{"formula": "trigonal BiGeKTe3", "sg": "P3m1, #156", "xc": "r2SCAN+rVV10", "average net Bader charge per K atom [e]": 0.78, "average net Bader charge per Bi atom [e]": 0.84, "average net Bader charge per Ge atom [e]": 0.50, "average net Bader charge per Te atom [e]": -0.70}
{"formula": "monoclinic Be2MgTe3", "sg": "Cc, #9", "xc": "r2SCAN+rVV10", "average net Bader charge per Mg atom [e]": 1.59, "average net Bader charge per Be atom [e]": 1.55, "average net Bader charge per Te atom [e]": -1.57}
{"formula": "hexagonal CGaMnMo", "sg": "P-6m2, #187", "xc": "DFT-r2SCAN", "average net Bader charge per Mo atom [e]": 0.83, "average net Bader charge per Mn atom [e]": 0.85, "average net Bader charge per Ga atom [e]": -0.25, "average net Bader charge per C atom [e]": -1.43}
{"formula": "CaMgRh", "sg": "Pnma", "xc": "DFT-r2SCAN", "average net Bader charge per Ca atom [e]": 1.29, "average net Bader charge per Mg atom [e]": 1.37, "average net Bader charge per Rh atom [e]": -2.67}
{"formula": "Ba2FeIr3O12", "sg": "R-3m", "xc": "DFT-r2SCAN", "average net Bader charge per Ba atom [e]": 1.70, "average net Bader charge per Fe atom [e]": 1.97, "average net Bader charge per Ir atom [e]": 2.13, "average net Bader charge per O atom [e]": -0.98}
{"formula": "CaLa5Te8", "sg": "I-4", "xc": "r2SCAN+rVV10", "average net Bader charge per Ca atom [e]": 1.47, "average net Bader charge per La atom [e]": 1.66, "average net Bader charge per Te atom [e]": -1.22}
{"formula": "hexagonal AgInMg", "sg": "P-62m, #189", "xc": "DFT-r2SCAN", "average net Bader charge per Mg atom [e]": 1.53, "average net Bader charge per Ag atom [e]": -1.12, "average net Bader charge per In atom [e]": -0.41}
{"formula": "rhombohedral Mn2NiO24P6Ti3", "sg": "R3, #146", "xc": "r2SCAN+U", "average net Bader charge per Ni atom [e]": 1.47, "average net Bader charge per Mn atom [e]": 1.64, "average net Bader charge per Ti atom [e]": 2.49, "average net Bader charge per P atom [e]": 3.90, "average net Bader charge per O atom [e]": -1.48}
{"formula": "tetragonal Cu3In2PdZr2", "sg": "P-4m2, #115", "xc": "DFT-r2SCAN", "average net Bader charge per Zr atom [e]": 1.52, "average net Bader charge per Pd atom [e]": -1.14, "average net Bader charge per Cu atom [e]": -0.64, "average net Bader charge per In atom [e]": 0.01}
{"formula": "monoclinic CCl18Rb4Zr6", "sg": "C2/m, #12", "xc": "r2SCAN+rVV10", "average net Bader charge per Rb atom [e]": 0.88, "average net Bader charge per Zr atom [e]": 1.99, "average net Bader charge per C atom [e]": -2.46, "average net Bader charge per Cl atom [e]": -0.72}
{"formula": "Ba2Pt6SnGe", "sg": "C2/m", "xc": "DFT-r2SCAN", "average net Bader charge per Ba atom [e]": 1.39, "average net Bader charge per Pt atom [e]": -0.67, "average net Bader charge per Sn atom [e]": 0.71, "average net Bader charge per Ge atom [e]": 0.52}
{"formula": "hexagonal CuGdPb", "sg": "P6_3mc, #186", "xc": "DFT-r2SCAN", "average net Bader charge per Gd atom [e]": 1.48, "average net Bader charge per Cu atom [e]": -0.50, "average net Bader charge per Pb atom [e]": -0.98}
{"formula": "monoclinic CFeLi2NaO7P", "sg": "P2_1, #4", "xc": "r2SCAN+U", "average net Bader charge per Na atom [e]": 0.89, "average net Bader charge per Li atom [e]": 0.91, "average net Bader charge per Fe atom [e]": 1.51, "average net Bader charge per C atom [e]": 2.35, "average net Bader charge per P atom [e]": 3.86, "average net Bader charge per O atom [e]": -1.49}
{"formula": "orthorhombic PS5Sc7", "sg": "Cmcm, #63", "xc": "DFT-r2SCAN", "average net Bader charge per Sc atom [e]": 1.50, "average net Bader charge per P atom [e]": -2.25, "average net Bader charge per S atom [e]": -1.65}
{"formula": "cubic Ga4La3Rh4", "sg": "I-43m, #217", "xc": "DFT-r2SCAN", "average net Bader charge per La atom [e]": 1.44, "average net Bader charge per Rh atom [e]": -0.98, "average net Bader charge per Ga atom [e]": -0.10}
{"formula": "monoclinic AuCa4Ga", "sg": "C2/c, #15", "xc": "DFT-r2SCAN", "average net Bader charge per Ca atom [e]": 1.24, "average net Bader charge per Au atom [e]": -2.17, "average net Bader charge per Ga atom [e]": -2.78}